BiMn₂PO₆ (space group R3m, No. 160)
functional: PBE
unit-cell volume (hexagonal axes): 399.8 Å³
number of formula units Z: 3

In₂SnSb₃ (space group Cc, No. 9)
functional: r2SCAN+rVV10
unit-cell volume: 856.3 Å³
number of formula units Z: 4

KLi2F3 (space group Immm)
functional: LDA
unit-cell volume (Z = 2): 126.9 Å³
volume per atom: 10.58 Å³

Mg2ZnHgF4 (space group P2/m)
functional: r2SCAN
unit-cell volume: 131.5 Å³
number of formula units Z: 1

ilmenite-type ZnSiO₃
functional: SevenNet-0 (machine-learned potential)
unit-cell volume (hexagonal axes, Z = 6): 280.8 Å³
volume per atom: 9.359 Å³

Ga₄AlP₄Sb (space group Cm, No. 8)
functional: GFN1-xTB (tight binding)
unit-cell volume: 463.9 Å³
number of formula units Z: 2

Sc₂ZnS (space group Cmcm, No. 63)
functional: r2SCAN
unit-cell volume (16 atoms): 295.7 Å³

YCu₂Zn₃ (space group P6/mmm, No. 191)
functional: SevenNet-l3i5 (machine-learned potential)
unit-cell volume (6 atoms): 97.43 Å³
volume per atom: 16.24 Å³

NbMnNiAl (space group F4̄3m, No. 216)
functional: MACE-MPA-0 (machine-learned potential)
unit-cell volume: 216.0 Å³
number of atoms in the cell: 16

NbRh₂ (space group I4/mmm, No. 139)
functional: PBEsol
unit-cell volume: 88.70 Å³
number of atoms in the cell: 6

GdNi3Sn2 (space group P6/mmm)
functional: PBE
unit-cell volume (Z = 3): 323.5 Å³

NbMoN (space group Pmn2₁, No. 31)
functional: HSE06
unit-cell volume (6 atoms): 75.10 Å³
volume per atom: 12.52 Å³

HfV₂C₂N (space group P3m1, No. 156)
functional: PBEsol
unit-cell volume: 58.61 Å³
number of formula units Z: 1

Al₂NP (space group Pmc2₁, No. 26)
functional: WC
unit-cell volume: 118.2 Å³
number of formula units Z: 2
volume per atom: 14.78 Å³

GdCoGe3 (space group Pmn21)
functional: r2SCAN
unit-cell volume (10 atoms): 181.0 Å³
volume per atom: 18.10 Å³

YBO₃ (space group P2₁/m, No. 11)
functional: PBEsol
unit-cell volume: 110.0 Å³
number of formula units Z: 2